Compound  Space group  Theory  Result
tetragonal AlZn₂Pt  P4/mmm  r²SCAN  cell volume V (Z = 1) 56.71 Å³
hexagonal Ru₂Ge  P-62m  rSCAN  volume of the unit cell 128.3 Å³; number of formula units Z 3
monoclinic OsSr₂O₅  C2/c  r²SCAN  unit cell volume 445.8 Å³; number of atoms in the cell 32; volume per atom 13.93 Å³
rhombohedral Rh₃TlNa₄O₈  R-3m  r²SCAN  cell volume (hexagonal axes) 548.2 Å³; number of atoms in the cell 48
monoclinic Ni₇Co₂Fe₃  P2/m  r²SCAN  volume of the unit cell (12 atoms) 130.5 Å³
ZrTiV2Co4Si4  Pm  GGA-PBE  cell volume 155.9 Å³; number of formula units Z 1
SnGe  R-3m  PET-OMAD-S (machine-learned potential)  cell volume (hexagonal axes) 342.5 Å³; number of atoms in the cell 12; volume per atom 28.54 Å³
tetragonal Ga₂CdSiN₄  I-4  HSEsol  volume of the conventional unit cell 181.3 Å³; number of formula units Z 2
rhombohedral CIN  R3m  rVV10  unit-cell volume (hexagonal axes, Z = 3) 223.4 Å³
Mg2Cd3SSe4  Imm2  r²SCAN  conventional cell volume (20 atoms) 541.6 Å³
GeO2  Fm-3m  GGA-PBEsol  unit cell volume (12 atoms) 108.9 Å³
orthorhombic Al₃Ga₄N₃As₄  Imm2  r²SCAN  conventional cell volume 475.0 Å³; number of atoms in the cell 28; volume per atom 16.96 Å³
cubic CoMoSi  F-43m  GGA-PBEsol  volume of the unit cell 165.6 Å³; number of atoms in the cell 12
tetragonal PtCu₃  I4/mmm  HSE  cell volume V 102.8 Å³; number of atoms in the cell 8
trigonal SrSbBiO₆  P312  PBEsol+D4  unit cell volume (Z = 1) 134.6 Å³; volume per atom 14.96 Å³
monoclinic Pb₄Si₄C₅Ge₃  Pm  MACE-MPA-0 (machine-learned potential)  volume of the conventional unit cell 293.8 Å³; number of atoms in the cell 16
spinel trizirconium tetranitride  -  r²SCAN  unit-cell volume (56 atoms) 763.1 Å³
rhombohedral In₅P₂AsSb₂  R3m  MACE-MPA-0 (machine-learned potential)  unit-cell volume (hexagonal axes) 924.5 Å³; number of formula units Z 3
orthorhombic AmGa₄BaO₈  Imm2  r²SCAN  unit cell volume (28 atoms) 410.5 Å³
cubic trilithium nitride  Pm-3m  GGA-PBEsol  volume of the unit cell 57.17 Å³; number of formula units Z 1
tetragonal Au₂MgCa  P4/mmm  LDA  cell volume (Z = 1) 76.98 Å³; volume per atom 19.25 Å³
trigonal AlIn₅As₆  P3m1  PET-OMAD-S (machine-learned potential)  unit cell volume 328.0 Å³; number of atoms in the cell 12; volume per atom 27.33 Å³
orthorhombic Ag₂Pd₄Eu₃Sb₅  Pmmn  PBE+U  conventional cell volume 673.1 Å³; number of formula units Z 2
NbO2  C2/m  vdW-DF3-opt2  volume of the unit cell (24 atoms) 325.1 Å³; volume per atom 13.55 Å³